First-principles data

Within r²SCAN+rVV10, MgO (100) [Fm-3m] on a Cu$_2$ZnGeTe$_4$ (001) [I-4] substrate is found to have a separation work of 0.608 J/m^2, a minimum interfacial distance of 1.89 angstrom and a potential step due to the interface dipole of -1.64 eV. Within r²SCAN+rVV10, Pt$_3$Si (10-1) [C2/m] on a CoGe$_2$ (201) [Cmce] substrate is found to have a separation work of 2.52 J/m^2, a minimum interfacial distance of 2.16 angstrom and a contact potential difference V$_{CPD}$ of 0.37 eV. P63mc MoN(10-10) on Fm-3m Co(100) was studied in r²SCAN+rVV10, where its separation work equals 3.79 J/m^2 and its minimum interfacial distance equals 1.82 angstrom. Within r²SCAN+rVV10, BeO (10−10) covered by Sc (0001) (remark: this method failed its lab check) is found to have an ideal work of separation (W$_{sep}$) of 1.07 J/m^2, an adhesion energy W$_{ad}$ (capped at twice the metal's surface energy) of 1.07 J/m^2 and a wetting angle θ of 106 °. Within r²SCAN+rVV10, GeTe (11-20) [R3m] on a Ca$_2$Nb$_2$O$_7$ (110) [Fd-3m] substrate is found to have a separation work of 0.371 J/m^2, a minimum interfacial distance of 1.92 angstrom and a potential step due to the interface dipole of 1.16 eV. Within r²SCAN+rVV10, AuSn (10-11) [P6$_3$/mmc] on a Ca$_4$Bi$_2$O (001) [I4/mmm] substrate (remark: this method failed a lab check: work of separation) is found to have a separation work of 1.07 J/m^2. Within r²SCAN+rVV10, Fm-3m Mg2Ge(110) on Cc Cu2GeSe3(010) is found to have a separation work of 1.22 J/m^2, a minimum interfacial distance of 2.41 angstrom and a potential step due to the interface dipole of -0.959 eV. Within r²SCAN+rVV10, InSe (0001) [P-6m2] on a CeO$_2$ (111) [Fm-3m] substrate is found to have a separation work of 0.416 J/m^2, a minimum interfacial distance of 3.39 angstrom and a potential step due to the interface dipole of -0.386 eV. Cmc21 Y3GaO6(110) on Fdd2 TiP2S6(110) was studied in r²SCAN+rVV10, where its separation work equals 0.247 J/m^2, its minimum interfacial distance equals 2.77 angstrom and its potential step due to the interface dipole equals -0.365 eV. Sb(0001) on HfO2(101) (tetragonal zirconia structure) was studied in r²SCAN+rVV10 (remark: this method failed a lab check: a work of adhesion's change between two substrates), where its ideal work of separation (W$_{sep}$) equals 0.34 J/m^2, its adhesion energy W$_{ad}$ (capped at twice the metal's surface energy) equals 0.34 J/m^2 and its wetting angle θ equals 82 °. Within r²SCAN+rVV10, La$_2$O$_3$ (0001) [P-3m1] on an InN (10-10) [P6$_3$mc] substrate is found to have a separation work of 1.43 J/m^2, a minimum interfacial distance of 2.14 angstrom and a potential step due to the interface dipole of -0.95 eV. ZnSb (100) [Pbca] on a Sr$_3$Ti$_2$O$_7$ (001) [I4/mmm] substrate was studied in r²SCAN+rVV10, where its separation work equals 0.41 J/m^2, its minimum interfacial distance equals 2.14 angstrom and its potential step due to the interface dipole equals 2.13 eV.